Calculated properties

We ran r2SCAN on AgPtCl2F4 (C2/m) and found that its energy above the convex hull is 21 meV per atom, its E_coh is 2.99 eV per atom, its density of states at the Fermi level is 0.33 per eV per atom, its γ_band is 6.24 mJ/(mol K²), its crystal density is 5.72 g/cc and its formation energy with SOC is -1.179 eV per atom.
When rhombohedral Ir2Co3 (R-3m, #166) is calculated with r2SCAN, the energy above the convex hull is 58 meV per atom, the E_coh is 5.63 eV per atom, the density of states at the Fermi level is 1.00 per eV per atom, the γ_band is 11.75 mJ/(mol K²), the crystal density is 14.83 g/cc and the formation energy with SOC is 0.051 eV per atom.
When orthorhombic Ta4BTe4 (Pbam, #55) is calculated with r²SCAN+rVV10, the energy above the convex hull is 10 meV per atom, the E_coh is 6.03 eV per atom, the density of states at the Fermi level is 0.45 per eV per atom, the γ_band is 9.54 mJ/(mol K²), the crystal density is 9.28 g/cc and the formation energy with SOC is -0.516 eV per atom.
When tetragonal ZnPd2Nb (P4/mmm, #123) is calculated with r2SCAN, the energy above the convex hull is 5 meV per atom, the E_coh is 4.49 eV per atom, the density of states at the Fermi level is 0.47 per eV per atom, the γ_band is 4.40 mJ/(mol K²) and the crystal density is 10.27 g/cc.
When monoclinic ordered Ba0.5Sr0.5As3 (Cm, #8) is calculated with r²SCAN+rVV10, the energy above the convex hull is 8 meV per atom, the E_coh is 3.58 eV per atom, the density of states at the Fermi level is 0.06 per eV per atom, the γ_band is 0.56 mJ/(mol K²) and the crystal density is 5.33 g/cc.
We ran r2SCAN on monoclinic CoFeHf4P2 (Pm, #6) and found that its energy above the convex hull is 73 meV per atom, its E_coh is 6.05 eV per atom, its density of states at the Fermi level is 0.46 per eV per atom, its γ_band is 8.72 mJ/(mol K²), its crystal density is 11.38 g/cc and its formation energy with SOC is -0.852 eV per atom.
We ran r²SCAN+rVV10 on rhombohedral La2PTe (R3m, #160) and found that its energy above the convex hull is 62 meV per atom, its E_coh is 5.48 eV per atom, its density of states at the Fermi level is 0.69 per eV per atom, its γ_band is 6.52 mJ/(mol K²), its crystal density is 5.90 g/cc and its formation energy with SOC is -1.850 eV per atom.
We ran r2SCAN on HfPd2Au4 (C2/m) and found that its energy above the convex hull is 71 meV per atom, its E_coh is 4.42 eV per atom, its density of states at the Fermi level is 0.21 per eV per atom, its γ_band is 3.50 mJ/(mol K²), its crystal density is 15.39 g/cc and its formation energy with SOC is -0.398 eV per atom.
When tetragonal Ir4BaGe6 (I-42m, #121) is calculated with r2SCAN, the energy above the convex hull is 61 meV per atom, the E_coh is 5.30 eV per atom, the density of states at the Fermi level is 0.19 per eV per atom, the γ_band is 5.0 mJ/(mol K²), the crystal density is 10.89 g/cc and the formation energy with SOC is -0.393 eV per atom.
We ran r2SCAN on hexagonal InPd2Ce (P63/mmc, #194) and found that its energy above the convex hull is 3 meV per atom, its E_coh is 4.45 eV per atom, its density of states at the Fermi level is 0.72 per eV per atom, its γ_band is 6.80 mJ/(mol K²) and its crystal density is 9.03 g/cc. In the lab, it shows a Sommerfeld coefficient of 136.8 mJ/(mol K²) (below 0.6 K, in antiferromagnetic state, specific heat).
We ran r2SCAN on monoclinic ZnIr2Ba3 (P21/c, #14) and found that its energy above the convex hull is 47 meV per atom, its E_coh is 3.91 eV per atom, its density of states at the Fermi level is 0.42 per eV per atom, its γ_band is 5.94 mJ/(mol K²), its crystal density is 7.60 g/cc and its formation energy with SOC is -0.256 eV per atom.
When Ti4CoRh3 (P4/mmm) is calculated with r2SCAN, the energy above the convex hull is 16 meV per atom, the E_coh is 5.67 eV per atom, the density of states at the Fermi level is 0.89 per eV per atom, the γ_band is 16.80 mJ/(mol K²) and the crystal density is 8.07 g/cc.
When hexagonal AlMn3C2 (P63/mmc, #194) is calculated with r2SCAN, the energy above the convex hull is 50 meV per atom, the E_coh is 4.86 eV per atom, the density of states at the Fermi level is 0.18 per eV per atom, the γ_band is 2.52 mJ/(mol K²) and the crystal density is 5.69 g/cc.
When monoclinic FeNi2Te3 (P21/m, #11) is calculated with r²SCAN+rVV10, the energy above the convex hull is 54 meV per atom, the E_coh is 3.86 eV per atom, the density of states at the Fermi level is 0.55 per eV per atom, the γ_band is 7.80 mJ/(mol K²), the crystal density is 7.26 g/cc and the formation energy with SOC is -0.143 eV per atom.
When tetragonal GaCoLa2C (P4/mmm, #123) is calculated with r2SCAN, the energy above the convex hull is 66 meV per atom, the E_coh is 4.96 eV per atom, the density of states at the Fermi level is 0.45 per eV per atom, the γ_band is 5.25 mJ/(mol K²) and the crystal density is 6.48 g/cc.
We ran r2SCAN on tetragonal RuNi4Sc5 (P4/mmm, #123) and found that its energy above the convex hull is 5 meV per atom, its E_coh is 5.01 eV per atom, its density of states at the Fermi level is 0.59 per eV per atom, its γ_band is 13.9 mJ/(mol K²) and its crystal density is 5.91 g/cc.
When rhombohedral CuPd6Ba2P (R-3m, #166) is calculated with r2SCAN, the energy above the convex hull is 89 meV per atom, the E_coh is 4.14 eV per atom, the density of states at the Fermi level is 0.16 per eV per atom, the γ_band is 3.7 mJ/(mol K²) and the crystal density is 8.13 g/cc.
When tetragonal Bi2MnSr (I4/mmm, #139) is calculated with r²SCAN+rVV10, the energy above the convex hull is 12 meV per atom, the E_coh is 3.22 eV per atom, the density of states at the Fermi level is 0.19 per eV per atom, the γ_band is 1.76 mJ/(mol K²), the crystal density is 7.78 g/cc and the formation energy with SOC is -0.578 eV per atom.
When tetragonal WV (P4/nmm, #129) is calculated with r2SCAN, the energy above the convex hull is 19 meV per atom, the E_coh is 6.38 eV per atom, the density of states at the Fermi level is 0.90 per eV per atom, the γ_band is 4.24 mJ/(mol K²), the crystal density is 13.4 g/cc and the formation energy with SOC is -0.053 eV per atom.
We ran r²SCAN+rVV10 on orthorhombic TiTe5 (Cmcm, #63) and found that its energy above the convex hull is 5 meV per atom, its E_coh is 3.32 eV per atom, its density of states at the Fermi level is 0.11 per eV per atom, its γ_band is 1.62 mJ/(mol K²), its crystal density is 5.94 g/cc and its formation energy with SOC is -0.405 eV per atom.
We ran r2SCAN on tetragonal ZnIr3Y2Ge4 (P-4m2, #115) and found that its energy above the convex hull is 75 meV per atom, its E_coh is 5.37 eV per atom, its density of states at the Fermi level is 0.46 per eV per atom, its γ_band is 11.0 mJ/(mol K²), its crystal density is 10.29 g/cc and its formation energy with SOC is -0.705 eV per atom.
We ran r2SCAN on monoclinic Y6SbAs2S3 (C2/m, #12) and found that its energy above the convex hull is 31 meV per atom, its E_coh is 5.45 eV per atom, its density of states at the Fermi level is 0.33 per eV per atom, its γ_band is 9.4 mJ/(mol K²), its crystal density is 5.25 g/cc and its formation energy with SOC is -1.964 eV per atom.
We ran r2SCAN on ScRu6As4 (P-6m2) and found that its energy above the convex hull is 49 meV per atom, its E_coh is 5.28 eV per atom, its density of states at the Fermi level is 0.44 per eV per atom, its γ_band is 11.3 mJ/(mol K²) and its crystal density is 9.55 g/cc.
We ran r2SCAN on orthorhombic In4Pd2Ba (Pnma, #62) and found that its energy above the convex hull is 2 meV per atom, its E_coh is 3.45 eV per atom, its density of states at the Fermi level is 0.36 per eV per atom, its γ_band is 5.88 mJ/(mol K²) and its crystal density is 7.82 g/cc.
When orthorhombic Ga2AgBaGe (Imm2, #44) is calculated with r2SCAN, the energy above the convex hull is 28 meV per atom, the E_coh is 3.32 eV per atom, the density of states at the Fermi level is 0.28 per eV per atom, the γ_band is 3.35 mJ/(mol K²) and the crystal density is 6.68 g/cc.
We ran r2SCAN on CaRhCu (Imma) and found that its energy above the convex hull is 0.0 meV per atom, its E_coh is 4.16 eV per atom, its density of states at the Fermi level is 0.64 per eV per atom, its γ_band is 4.50 mJ/(mol K²) and its crystal density is 6.74 g/cc.
When orthorhombic Zn2Pd8S (Immm, #71) is calculated with r2SCAN, the energy above the convex hull is 51 meV per atom, the E_coh is 3.83 eV per atom, the density of states at the Fermi level is 0.37 per eV per atom, the γ_band is 9.7 mJ/(mol K²) and the crystal density is 10.31 g/cc.
When ZrTaIr2 (Amm2) is calculated with r2SCAN, the energy above the convex hull is 38 meV per atom, the E_coh is 7.76 eV per atom, the density of states at the Fermi level is 0.56 per eV per atom, the γ_band is 5.32 mJ/(mol K²), the crystal density is 15.78 g/cc and the formation energy with SOC is -0.789 eV per atom.
When orthorhombic PdZr2N (Cmcm, #63) is calculated with r2SCAN, the energy above the convex hull is 46 meV per atom, the E_coh is 6.35 eV per atom, the density of states at the Fermi level is 0.83 per eV per atom, the γ_band is 7.84 mJ/(mol K²) and the crystal density is 8.13 g/cc.
When tetragonal Al5Ni2Sc (I4/mmm, #139) is calculated with r2SCAN, the energy above the convex hull is 33 meV per atom, the E_coh is 4.48 eV per atom, the density of states at the Fermi level is 0.37 per eV per atom, the γ_band is 6.88 mJ/(mol K²) and the crystal density is 4.25 g/cc.
We ran r2SCAN on BaRh2 (P63/mmc) and found that its energy above the convex hull is 61 meV per atom, its E_coh is 4.44 eV per atom, its density of states at the Fermi level is 0.98 per eV per atom, its γ_band is 6.90 mJ/(mol K²) and its crystal density is 9.38 g/cc.
We ran r2SCAN on SrPtP2 (Cmcm) and found that its energy above the convex hull is 46 meV per atom, its E_coh is 4.60 eV per atom, its density of states at the Fermi level is 0.21 per eV per atom, its γ_band is 1.96 mJ/(mol K²), its crystal density is 6.88 g/cc and its formation energy with SOC is -1.024 eV per atom.